AlB2-type TaB2 (space group P6/mmm) by BLYP -> volume of the conventional unit cell 28.62 Å³, number of atoms in the cell 3
HgLu2F8 (space group C2/m) by HSE06 -> volume of the unit cell (Z = 2) 277.6 Å³
USr3N4 (space group P2/c) by r2SCAN -> unit cell volume (Z = 2) 275.7 Å³
CuKTe (space group P-6m2) by LDA -> cell volume 79.99 Å³, number of atoms in the cell 3